1. lithium magnesium rhodium oxide LiMgRhO₄ (Imma, No. 74): r²SCAN effective mass of holes in the b direction 0.82 m_e, a-axis hole mass mh,a 3.0 m_e
2. Mg2ZrS4 (P4122): r²SCAN effective hole mass parallel to the ab plane 1.5 m_e, hole mass parallel to the c-axis 1.5 m_e